DFT results

Nd2Ti4O11 [C2/c, No. 15] / r2SCAN / volume of the unit cell: 835.0 Å³ / number of atoms in the cell: 68
TlSbO3 [P-31c, No. 163] / r2SCAN / volume of the conventional unit cell: 365.8 Å³ / number of formula units Z: 4 / volume per atom: 18.29 Å³
Mn2Ga [P63/mmc, No. 194] / r2SCAN / unit-cell volume: 87.84 Å³ / number of atoms in the cell: 6 / volume per atom: 14.64 Å³
wurtzite zinc(II) sulfide / PBE0 / unit cell volume (4 atoms): 79.68 Å³ / volume per atom: 19.92 Å³
TiRu3Al2 [P-3m1, No. 164] / revTPSS / volume of the unit cell: 162.8 Å³ / number of formula units Z: 2 / volume per atom: 13.57 Å³
GaAlO3 [R3c] / r2SCAN / unit cell volume (hexagonal axes): 271.2 Å³ / number of atoms in the cell: 30
HoScS2 [R-3m, No. 166] / PBE / cell volume (hexagonal axes, Z = 3): 230.6 Å³
colquiriite-type LiSrGaF6 / r2SCAN / unit-cell volume: 237.8 Å³ / number of formula units Z: 2
Ba3Pt3F16 [P-1, No. 2] / r2SCAN / unit cell volume (Z = 1): 334.8 Å³
cubic niobium mononitride / HSE06 / volume of the conventional unit cell: 83.98 Å³ / number of formula units Z: 4
GeO [Pca21] / r2SCAN+rVV10 / volume of the conventional unit cell (8 atoms): 126.2 Å³
TaW2Mo [F-43m, No. 216] / EAM (force field) / volume of the conventional unit cell (Z = 4): 260.5 Å³
Zr2PtPdGa2 [P-6m2, No. 187] / MACE-MPA-0 (machine-learned potential) / unit cell volume (6 atoms): 104.6 Å³ / volume per atom: 17.43 Å³
CrRh4 [I4/m, No. 87] / PBEsol / volume of the conventional unit cell: 131.7 Å³ / number of atoms in the cell: 10
TaCuCo4 [F-43m] / EAM (force field) / unit-cell volume: 297.2 Å³ / number of formula units Z: 4 / volume per atom: 12.38 Å³
Ca4Al6O12Te [I-43m, No. 217] / r2SCAN / volume of the conventional unit cell (Z = 2): 768.7 Å³
Ti2TaN2 [Cmce, No. 64] / r2SCAN / unit cell volume (Z = 24): 1376 Å³
Mg4STe3 [Pmn21, No. 31] / r2SCAN / volume of the unit cell: 490.2 Å³ / number of formula units Z: 2
C12H6N4O2Zn [Pc, No. 7] / r2SCAN+rVV10 / unit cell volume (Z = 2): 519.5 Å³ / volume per atom: 10.39 Å³
NbAuLi [Cmme, No. 67] / r2SCAN+rVV10+SOC / conventional cell volume: 199.1 Å³ / number of atoms in the cell: 12 / volume per atom: 16.59 Å³
HfGeSi2O8 [P1, No. 1] / PBE / cell volume V: 246.4 Å³ / number of formula units Z: 2 / volume per atom: 10.27 Å³
L12 Mn3Pt [Pm-3m, No. 221] / PBE / cell volume: 51.56 Å³ / number of atoms in the cell: 4
Eu2Cu3As4 [Ibam, No. 72] / PBE+U / volume of the unit cell (36 atoms): 732.2 Å³
HfTaC2 [R-3m, No. 166] / PBEsol / volume of the conventional unit cell (hexagonal axes): 138.2 Å³ / number of formula units Z: 3